First-principles data

HSE12s run on orthorhombic Y2Zr2PbSb in Imma finished: volume of the unit cell (24 atoms) = 626.6 Å³
r2SCAN run on hexagonal AgF3 in P6122 finished: volume of the unit cell (Z = 6) = 338.2 Å³
PET-OMat-S (machine-learned potential) run on Sc4GaAlN6 in Amm2 finished: volume of the unit cell = 261.2 Å³, number of atoms in the cell = 24
PBEsol run on monoclinic Au3Cu5Sn8 in Pm finished: volume of the unit cell = 317.8 Å³, number of atoms in the cell = 16
r2SCAN+D4 run on hexagonal HgO finished: volume of the unit cell = 98.40 Å³, number of atoms in the cell = 6
r2SCAN+U run on rhombohedral CuNbO3 in R3c finished: volume of the unit cell (hexagonal axes, Z = 6) = 335.1 Å³
r2SCAN+rVV10 run on B2 RhAl in Pm-3m finished: volume of the unit cell = 26.33 Å³, number of formula units Z = 1
r2SCAN run on orthorhombic Sr8In2Si in Immm finished: volume of the unit cell (Z = 2) = 853.2 Å³, volume per atom = 38.78 Å³
HSEsol run on Sr3Ga2O6 in I4/mmm finished: volume of the unit cell (Z = 2) = 290.2 Å³
r2SCAN+rVV10 run on trigonal InTi3Se6 in P-3m1 finished: volume of the unit cell (Z = 1) = 223.9 Å³
PBEsol run on rhombohedral BaCN2 in R-3m finished: volume of the unit cell (hexagonal axes, 12 atoms) = 238.7 Å³
PBE run on hexagonal LaNiBi in P63/mmc finished: volume of the unit cell = 151.7 Å³, number of formula units Z = 2